Calculated properties

LiPbBiF8 (I-4)
functional: r²SCAN
electric field gradient Vzz at Li: 0.10 ×10²¹ V/m²
asymmetry parameter of the electric field gradient at Li: 0.00
abs(CQ) for Li: 0.097 MHz
highest-frequency Li NQR line: 0.048 MHz
electric field gradient Vzz at Pb: 9.91 ×10²¹ V/m²
asymmetry parameter of the electric field gradient at Pb: 0.00